Calculated properties

According to r2SCAN+rVV10 with HSE06 band edges, Cmc2$_1$ WP$_2$ (111) deposited on P-3m1 BaMg$_2$As$_2$ (0001) (remark: this method failed a lab check: a barrier's change between two metals on one substrate) has a φ$_{Bn}$ of 0.76 eV and a φ$_{Bp}$ of 0.82 eV.
At the r2SCAN+rVV10 with HSE06 band edges level, Ag (111) on a KCl (001) substrate shows a φ$_{Bn}$ of 3.08 eV.
At the r2SCAN with HSE06 band edges level, Pt3Sn on AlAs(001) (remark: this method failed its lab check) shows a φ$_{Bn}$ of 1.01 eV and a φ$_{Bp}$ of 0.99 eV.
According to r2SCAN with HSE06 band edges, Er2Pt on Si(001) (remark: this method failed its lab check; 4f levels left out) has a φ$_{Bn}$ of 0.34 eV and a φ$_{Bp}$ of 0.78 eV.
At the r2SCAN+rVV10 with HSE06 band edges level, Ag (111) on a polar orthorhombic hafnia-type ZrO$_2$ (210) substrate shows a φ$_{Bn}$ of 2.15 eV.
At the r2SCAN+rVV10 with HSE06 band edges level, Fm-3m Pt (100) deposited on I4/mcm BaTe$_2$ (112), lattice match 2 (remark: this method failed a lab check: a barrier's change between two metals on one substrate) shows a φ$_{Bn}$ of 0.881 eV and a φ$_{Bp}$ of 0.199 eV.
At the r2SCAN with HSE06 band edges level, Zr$_2$Rh in contact with GaN (10-10) (remark: this method failed its lab check) shows a φ$_{Bn}$ of 0.64 eV and a φ$_{Bp}$ of 2.51 eV.
At the r2SCAN+rVV10 with HSE06 band edges level, P6/mmm YCu$_5$ (10-10) deposited on Pm-3m BaZrO$_3$ (100) (remark: this method failed a lab check: a barrier's change between two metals on one substrate) shows a φ$_{Bn}$ of 0.34 eV and a φ$_{Bp}$ of 4.34 eV.
At the r2SCAN+rVV10 with HSE06 band edges level, Pnma TiSi(001) on P63/mmc WS2(0001) (remark: this method failed a lab check: a barrier's change between two metals on one substrate) shows a φ$_{Bn}$ of 0.40 eV and a φ$_{Bp}$ of 1.10 eV.
At the r2SCAN with HSE06 band edges level, Yb$_3$Ge$_5$ in contact with SiGe (110) shows a φ$_{Bn}$ of 0.87 eV and a φ$_{Bp}$ of 0.16 eV.
According to r2SCAN+rVV10 with HSE06 band edges, Fm-3m Au (100) deposited on C2/m Ga$_2$O$_3$ (100) (remark: this method failed a lab check: a barrier's change between two metals on one substrate) has a φ$_{Bn}$ of 0.38 eV and a φ$_{Bp}$ of 3.79 eV. As measured, Au on Ga2O3 (β) has a Schottky barrier for electrons of 1.07 eV (n-type, e-beam evaporated contact, ideality factor 1.02, I-V).
At the r2SCAN with HSE06 band edges level, PdGa$_5$ in contact with AlAs (110) (remark: this method failed its lab check) shows a φ$_{Bn}$ of 1.01 eV and a φ$_{Bp}$ of 0.98 eV.
At the r2SCAN with HSE06 band edges level, Cu2As on Si(111) (remark: this method failed its lab check) shows a φ$_{Bn}$ of 0.32 eV and a φ$_{Bp}$ of 0.80 eV.
According to r2SCAN with HSE06 band edges, Ti$_2$Pd in contact with c-BN (001) (remark: this method failed its lab check) has a φ$_{Bn}$ of 3.52 eV and a φ$_{Bp}$ of 2.26 eV.
At the r2SCAN with HSE06 band edges level, Sc3Si5 on ZnO(10-10) (remark: this method failed its lab check) shows a φ$_{Bn}$ of -0.45 eV and a φ$_{Bp}$ of 2.95 eV.
At the r2SCAN with hybrid band edges level, InSb covered by Nb$_2$O$_5$ (remark: a learned potential made the glass; this method failed its lab check) shows a conduction-edge offset (insulator relative to the semiconductor) of 1.761 eV and a valence-edge offset (barrier for holes) of 3.491 eV.
At the r2SCAN with hybrid band edges level, InGaAs$_2$ covered by Al$_{0.7}$La$_{0.3}$O$_{1.5}$ (remark: a learned potential made the glass; this method failed its lab check) shows a conduction-edge offset (insulator relative to the semiconductor) of 3.164 eV and a valence-edge offset (barrier for holes) of 2.801 eV.
According to r2SCAN with HSE06 band edges, NbSi$_2$ in contact with BP (001) (remark: this method failed a lab check: a barrier's change between two contacts on one III–V crystal; this method failed a lab check: a barrier's change between two nitrides or other such compounds on Si or Ge) has a φ$_{Bn}$ of 1.21 eV and a φ$_{Bp}$ of 0.74 eV.
At the r2SCAN+rVV10 with HSE06 band edges level, R-3m PtCoO$_2$ (0001) deposited on R-3m Ba$_3$V$_2$O$_8$ (0001) (remark: this method failed a lab check: a barrier's change between two metals on one substrate) shows a φ$_{Bn}$ of 0.385 eV and a φ$_{Bp}$ of 4.96 eV.
At the r2SCAN+rVV10 with HSE06 band edges level, RuAl (110) on a LaScO$_3$ (001) substrate shows a φ$_{Bn}$ of 2.48 eV.
At the r2SCAN+rVV10 with HSE06 band edges level, Im-3m Cs (110) deposited on F-43m AlAs (110) (remark: this method failed a lab check: a barrier's change between two metals on one substrate) shows a φ$_{Bn}$ of 0.45 eV and a φ$_{Bp}$ of 1.53 eV.
At the r2SCAN+rVV10 with HSE06 band edges level, Fe (110) on a Mg$_2$SiO$_4$ (100) substrate shows a φ$_{Bn}$ of 3.01 eV.
According to r2SCAN+rVV10 with HSE06 band edges, Pm-3m ZrIr$_3$ (110) deposited on F-43m LiZnP (110) (remark: this method failed a lab check: a barrier's change between two metals on one substrate) has a φ$_{Bn}$ of 0.95 eV and a φ$_{Bp}$ of 0.91 eV.
According to r2SCAN+rVV10 with HSE06 band edges, Ga (010) on an Y$_2$O$_3$ (110) substrate has a φ$_{Bn}$ of 1.79 eV.
At the r2SCAN with HSE06 band edges level, ZrOs$_2$ in contact with c-BN (001) (remark: this method failed its lab check) shows a φ$_{Bn}$ of 3.53 eV and a φ$_{Bp}$ of 2.25 eV.
At the r2SCAN with HSE06 band edges level, WN on ZnO(10-10) (remark: this method failed its lab check) shows a φ$_{Bn}$ of 0.13 eV and a φ$_{Bp}$ of 2.36 eV.
According to r2SCAN+rVV10 with HSE06 band edges, Fm-3m ThN (100) deposited on Ibam SiSe$_2$ (010) (remark: this method failed a lab check: a barrier's change between two metals on one substrate) has a φ$_{Bn}$ of 0.37 eV and a φ$_{Bp}$ of 2.29 eV.
At the r2SCAN with HSE06 band edges level, Zr$_3$Si$_2$ in contact with Si (111) (remark: this method failed its lab check) shows a φ$_{Bn}$ of 0.45 eV and a φ$_{Bp}$ of 0.67 eV.
According to r2SCAN with HSE06 band edges, Pd$_2$Si in contact with AlP (110) (remark: this method failed a lab check: a barrier's change between two contacts on one III–V crystal; this method failed a lab check: a barrier's change between two nitrides or other such compounds on Si or Ge) has a φ$_{Bn}$ of 0.895 eV and a φ$_{Bp}$ of 1.36 eV.
At the r2SCAN with HSE06 band edges level, Pd in contact with GaAs (110) (remark: this method failed a lab check: a barrier's change between two contacts on one III–V crystal; this method failed a lab check: a barrier's change between two nitrides or other such compounds on Si or Ge) shows a φ$_{Bn}$ of 0.706 eV and a φ$_{Bp}$ of 0.519 eV. Experimentally, Pd on GaAs has a Schottky barrier for electrons of 0.93 eV (300 K, n-type) and a Schottky barrier for holes of 0.48 eV (single crystal, (100) face, thin native oxide at interface, IV).
At the r2SCAN with HSE06 band edges level, Rh$_2$Sb in contact with InP (001) (remark: this method failed its lab check) shows a φ$_{Bn}$ of 0.26 eV and a φ$_{Bp}$ of 1.08 eV.
According to r2SCAN with HSE06 band edges, CuAl on ZnO(0001) (remark: this method failed its lab check) has a φ$_{Bn}$ of -0.86 eV and a φ$_{Bp}$ of 3.36 eV.